Calculated properties

* CaH3K (Pnma, no. 62): DFT (r2SCAN) conventional cell volume 350.6 Å³, number of atoms in the cell 20
* BiCs2I6In (Fm-3m, no. 225): DFT (LDA) conventional cell volume (40 atoms) 1798 Å³
* Zn2SnO4 (R-3): r²SCAN+rVV10 conventional cell volume (hexagonal axes) 1610 Å³, number of formula units Z 18, volume per atom 12.78 Å³
* Li4OBrCl (Cmcm): DFT (PBEsol) conventional cell volume (Z = 4) 387.3 Å³
* MgCN2 (C2/m): PET-OMAD-S (machine-learned potential) unit cell volume 86.76 Å³, number of atoms in the cell 8, volume per atom 10.85 Å³
* NiPdTe4 (P2/m, no. 10): DFT (PBEsol) unit cell volume (6 atoms) 137.7 Å³
* AlF5Ni (C2/m, no. 12): DFT (PBEsol) conventional cell volume 158.1 Å³, number of formula units Z 2
* Ni2VSi3 (P-4m2): r²SCAN+rVV10 volume of the unit cell (6 atoms) 78.80 Å³
* Al3Ti2W (R-3m, no. 166): hybrid DFT (HSE06) unit cell volume (hexagonal axes) 289.4 Å³, number of atoms in the cell 18
* Ca2MoO8W (I-4, no. 82): PET-OMAD-S (machine-learned potential) cell volume V 306.8 Å³, number of atoms in the cell 24
* cubic O2Zr (Fm-3m, no. 225): DFT (PBEsol) cell volume V 130.1 Å³, number of atoms in the cell 12
* AlGaNiO4 (Imma, no. 74): DFT (r2SCAN) volume of the unit cell (Z = 4) 269.9 Å³
* NbNiSi (P6_3mc, no. 186): DFT (r2SCAN) volume of the conventional unit cell 82.43 Å³, number of atoms in the cell 6
* BiKLaO6Ta (P4mm, no. 99): DFT (PBEsol) unit-cell volume 156.5 Å³, number of formula units Z 1
* AsSn3Te2 (C2/m, no. 12): DFT (r2SCAN) unit cell volume (12 atoms) 349.4 Å³, volume per atom 29.11 Å³
* LaGa6Al (P4/mmm): r²SCAN+SOC volume of the unit cell 159.7 Å³, number of formula units Z 1, volume per atom 19.97 Å³
* Li2MoNbO4 (P-6m2, no. 187): DFT (r2SCAN) volume of the unit cell 74.56 Å³, number of atoms in the cell 8
* Co3LaNi2 (P6/mmm, no. 191): r²SCAN+rVV10 unit-cell volume 84.66 Å³, number of atoms in the cell 6
* CdS (P6_3mc, no. 186): PET-MAD-S 1.6 (machine-learned potential) unit cell volume 304.3 Å³, number of atoms in the cell 12
* Nb2SnC MAX phase (P63/mmc): BEEF-vdW volume of the unit cell (Z = 2) 129.0 Å³, volume per atom 16.12 Å³
* Al2GaN3 (Cmc2_1, no. 36): DFT (PBEsol) cell volume V (24 atoms) 258.4 Å³
* AgTe2 (C2/c, no. 15): DFT (r2SCAN) unit cell volume (24 atoms) 652.4 Å³
* LiNaO2 (P6_3/mmc, no. 194): DFT (r2SCAN) cell volume 81.04 Å³, number of formula units Z 2
* Cs2S3SeSn2Sr (Cm, no. 8): DFT (r2SCAN) unit cell volume (18 atoms) 600.2 Å³